DFT results

- MgCu2Zn6 (Immm): DFT-r2SCAN D(EF) 0.25 per eV per atom
- TlCmW2O8 (C2/c): DFT-r2SCAN Cm 5f orbital occupancy per atom 7.1, mean energy of filled Cm 5f states referenced to the top of the valence band -0.45 eV, n(W 5d) per atom summed over filled states 3.1, normalized first moment of the occupied W 5d projected density of states about the VBM -4.40 eV, n(O 2p) per atom summed over filled states 4.8, normalized first moment of the occupied O 2p projected density of states about the VBM -2.71 eV